DFT results

We ran r²SCAN+U on tetragonal SrCuMg<sub>30</sub>O<sub>32</sub> (P4/mmm) and found that its per-atom electron population of the occupied Cu(3d) states is 9.2, its centre of gravity of the occupied Cu 3d states with respect to the top of the valence band is -3.57 eV, its per-atom electron population of the occupied O(2p) states is 5.5 and its centre of gravity of the occupied O 2p states with respect to the top of the valence band is -2.56 eV.
When Ni15PdAl4 (P4/mmm) is calculated with r²SCAN, the per-atom electron population of the occupied Ni(3d) states is 8.8, the centre of gravity of the occupied Ni 3d states with respect to the Fermi energy is -2.07 eV, the per-atom electron population of the occupied Pd(4d) states is 9.3, the centre of gravity of the occupied Pd 4d states with respect to the Fermi energy is -3.66 eV, the per-atom electron population of the occupied Al(3p) states is 2.4 and the centre of gravity of the occupied Al 3p states with respect to the Fermi energy is -4.36 eV.
When cubic RuRhGaGe (F-43m) is calculated with r²SCAN, the per-atom electron population of the occupied Ga(4p) states is 2.0, the centre of gravity of the occupied Ga 4p states with respect to the Fermi energy is -5.13 eV, the per-atom electron population of the occupied Ge(4s) states is 1.3, the centre of gravity of the occupied Ge 4s states with respect to the Fermi energy is -10.16 eV, the per-atom electron population of the occupied Ge(4p) states is 2.5 and the centre of gravity of the occupied Ge 4p states with respect to the Fermi energy is -5.33 eV.
We ran r²SCAN on tetragonal MnNi<sub>14</sub>Sb (P4/mmm) and found that its per-atom electron population of the occupied Sb(5p) states is 3.7 and its centre of gravity of the occupied Sb 5p states with respect to the Fermi energy is -5.63 eV.